compound	space group	method	result
Ac8Sn4O3	P4mm	r2SCAN+rVV10	conventional cell volume 469.9 Å³; number of atoms in the cell 15; volume per atom 31.33 Å³
ZnHg3Se2Te2	Cmm2	revM06	conventional cell volume 489.1 Å³; number of formula units Z 2; volume per atom 30.57 Å³
HfSiO4	Cmmm	PBEsol+U	conventional cell volume 121.9 Å³; number of atoms in the cell 12
La4AgAu3	Pm	SevenNet-l3i5 (machine-learned potential)	conventional cell volume (Z = 1) 227.0 Å³
AlIr	R-3m	GGA-PBE	conventional cell volume (hexagonal axes, 6 atoms) 86.44 Å³
PbTe	Pm-3m	GFN1-xTB (tight binding)	conventional cell volume 50.79 Å³; number of formula units Z 1
LiFeGeO4	R3	HSE	conventional cell volume (hexagonal axes) 1620 Å³; number of formula units Z 18
YbPtSb	F-43m	GGA-PBEsol	conventional cell volume (12 atoms) 277.4 Å³
Sc3VO	P4/mmm	r²SCAN	conventional cell volume 87.85 Å³; number of formula units Z 1
WMo2	Fmmm	MACE-MPA-0 (machine-learned potential)	conventional cell volume (12 atoms) 189.6 Å³
α-CrF4	-	r2SCAN+rVV10	conventional cell volume 238.0 Å³; number of formula units Z 4
La6Sn2ON	Fm-3m	r²SCAN	conventional cell volume 1051 Å³; number of formula units Z 4; volume per atom 26.29 Å³